DFT results

When SnPb₄Se₂Te₃ (space group R3m) is calculated with DFT-HSE06, the lattice constant a is 4.483 Å, the lattice constant c is 54.91 Å, the density is 7.757 g/cm³, the mean distance to the nearest neighbour is 3.137 Å, the shortest distance from Se to its first shell of neighbours is 3.076 Å and the longest distance from Se to its first shell of neighbours is 3.136 Å. When P-3m1 PtTe2(0001) on P-4m2 InGaP2(100) [zincblende (110)] is calculated with r2SCAN+rVV10 (remark: this method failed a lab check: work of separation), the work of separation is 0.337 J/m².